Simulation summary

Calculations on AgSbTe in C2/m with PBEsol yield a unit cell volume (Z = 4) of 320.4 Å³.
With PET-MAD-S 1.6 (machine-learned potential), we obtain for tetragonal Sc3Ga2N5 in I4/mmm, #139 a unit cell volume of 211.7 Å³ and a number of formula units Z of 2.
With PET-MAD-S 1.6 (machine-learned potential), we obtain for Li2AgF3 in P63/mcm a cell volume of 129.3 Å³ and a number of formula units Z of 2.
Calculations on orthorhombic Ag2NiSn in Pmm2, #25 with SevenNet-0 (machine-learned potential) yield a conventional cell volume of 139.3 Å³, a number of atoms in the cell of 8 and a volume per atom of 17.41 Å³.
With r2SCAN, we obtain for orthorhombic TiNbNi in Fmmm, #69 a unit cell volume of 361.3 Å³ and a number of atoms in the cell of 24.
Calculations on Mg3ZnSeS2Te in Fmm2 with PET-OMat-S (machine-learned potential) yield a cell volume V (64 atoms) of 1645 Å³ and a volume per atom of 25.70 Å³.
With BEEF-vdW, we obtain for monoclinic PdTa2S4Se2 in C2/m, #12 a unit cell volume of 402.5 Å³ and a number of atoms in the cell of 18.
Calculations on tetragonal Sr4CaZn in P4/mmm, #123 with HSEsol yield a cell volume (6 atoms) of 262.2 Å³ and a volume per atom of 43.69 Å³.